At the r2SCAN level, La as a dilute alloying solute in Al$_{3}$RuSc$_{2}$ in P6$_{3}$/mmc, No. 194 (remark: it replaces Sc) shows a solution energy E$_{sol}$ at solute saturation of 0.63 eV and a change in volume on solute incorporation of 11.0 Å³ per solute atom.

According to r2SCAN, a dilute oxygen dopant on a carbon site in AlCV$_{2}$ MAX phase in P6$_{3}$/mmc, No. 194 has a solution energy E$_{sol}$ at solute saturation of 1.62 eV and a change in volume on solute incorporation of -1.3 Å³ per solute atom.